DFT results

SrNb₂V₂O₁₁ [Cm, no. 8] / DFT-r2SCAN / refractive index with the optical electric field at polar angle 1° from the z-axis and azimuthal angle 180° from the x-axis: 2.014 / refractive index with the optical electric field at polar angle 89° from the z-axis and azimuthal angle 0° from the x-axis: 2.182 / refractive index for light polarized along the b axis: 2.189
Na₆Pb₃P₄S₁₆ [R3m, no. 160] / DFT-r2SCAN / refractive index for light polarized perpendicular to the c axis: 2.295 / refractive index nc (E ∥ c): 2.186